DFT results

carborundum (SiC) (Cm, No. 8)
functional: Tersoff (force field)
cell volume (16 atoms): 176.8 Å³

Cu2P (Fm-3m, No. 225)
functional: DFT (r2SCAN)
conventional cell volume: 161.5 Å³
number of atoms in the cell: 12
volume per atom: 13.46 Å³

PtAs2 (Pa-3)
functional: rev-vdW-DF2
unit-cell volume (Z = 4): 219.7 Å³

Nb2Mg3S8 (C2/m, No. 12)
functional: SevenNet-l3i5 (machine-learned potential)
cell volume V (Z = 2): 591.2 Å³

Nb2CN (Imm2, No. 44)
functional: DFT (r2SCAN)
cell volume V (8 atoms): 91.19 Å³

Ga2NP (R3m)
functional: SevenNet-0 (machine-learned potential)
unit cell volume (hexagonal axes): 200.9 Å³
number of formula units Z: 3

ReTl3O5 (P2_1, No. 4)
functional: DFT (r2SCAN)
cell volume (Z = 2): 397.6 Å³

BiAgSCl2 (Cmcm, No. 63)
functional: r²SCAN+D4
cell volume: 477.6 Å³
number of atoms in the cell: 20
volume per atom: 23.88 Å³

gadolinium tungstate (Gd2W3O12) (Pbcn, No. 60)
functional: DFT (r2SCAN)
unit cell volume: 1485 Å³
number of atoms in the cell: 68
volume per atom: 21.84 Å³

Zr3HfO8 (Pmmm, No. 47)
functional: DFT (PBE)
cell volume: 155.8 Å³
number of formula units Z: 1
volume per atom: 12.99 Å³

W2NbMo (P-1)
functional: DFT (PBEsol)
unit cell volume (8 atoms): 127.7 Å³

MnPtAgF6 (Cc, No. 9)
functional: PBE+U
unit cell volume (Z = 4): 526.3 Å³